1. CrBSnO5 [No. 152]: r2SCAN (remark: another spin order may be lower) total magnetic moment per formula unit 1.00 μB
2. Mo2FeTe4 [No. 1]: r²SCAN+rVV10 total magnetic moment per formula unit 0.03 μB
3. Ni5V [No. 123]: r²SCAN+rVV10 (remark: another spin order may be lower) total magnetic moment per formula unit 2.84 μB
4. MnNi3Mg3O8 [No. 166]: r²SCAN+U total magnetic moment per formula unit 3.0 μB
5. NiFePdCo [P31m]: PBEsol (remark: another spin order may be lower) total magnetic moment per formula unit 5.51 μB
6. Ga3PSe3 [Pmn21]: r2SCAN total magnetic moment per formula unit 0.00 μB
7. Zr2Ag5B2 [P-3m1]: r2SCAN total magnetic moment per formula unit 0.00 μB
8. μ-Fe7Nb6: MS1 (remark: other calculations of this phase find no net moment) total magnetic moment per formula unit 9.25 μB